[DFT (r2SCAN)] V2MoCrN4 (P-6m2): unit cell volume (Z = 1) = 70.47 Å³, volume per atom = 8.809 Å³
[DFT (PBEsol)] YCuSnS3 (P2_1/m): volume of the conventional unit cell (12 atoms) = 248.4 Å³, volume per atom = 20.70 Å³
[r2SCAN+D4] GeSiTe3 (R3m): unit cell volume (hexagonal axes) = 414.9 Å³, number of formula units Z = 3
[PET-MAD-S 1.6 (machine-learned potential)] V8Ga4BC3 (R3m): unit cell volume (hexagonal axes) = 573.0 Å³, number of formula units Z = 3
[DFT (r2SCAN)] ZrPd3Hg4 (I4/mmm): unit-cell volume (16 atoms) = 302.7 Å³
[PBE0] Ba27O26Te (Fm-3m): conventional cell volume (Z = 4) = 4739 Å³
[DFT (r2SCAN)] KTa(PO4)2 (C2/c): conventional cell volume (Z = 4) = 727.7 Å³
[r2SCAN+U] Cu2Mn3F10 (P-1): conventional cell volume (Z = 1) = 176.2 Å³
[DFT (r2SCAN)] BaIrPtGe2 (P4/nmm): unit-cell volume = 218.9 Å³, number of formula units Z = 2
[r2SCAN+rVV10] BiRhS (P2_13): unit cell volume (12 atoms) = 233.4 Å³
[DFT (r2SCAN)] Sr2MnZnO2SeS (P3m1): unit cell volume = 327.2 Å³, number of formula units Z = 2
[hybrid DFT (HSE06)] D022 NbAl3 (I4/mmm): cell volume V = 125.5 Å³, number of formula units Z = 2
[DFT (r2SCAN)] Cs2TaSbO6 (C2/m): conventional cell volume (Z = 4) = 710.8 Å³
[DFT (r2SCAN)] Fe4NiPt2Ga (I4/mmm): cell volume (16 atoms) = 207.7 Å³
[PET-OMat-S+D3(BJ) (machine-learned potential)] HfCl4 (P2/c): volume of the unit cell = 274.0 Å³, number of formula units Z = 2, volume per atom = 27.40 Å³
[WC] NiSi (Pmmn): conventional cell volume = 45.71 Å³, number of atoms in the cell = 4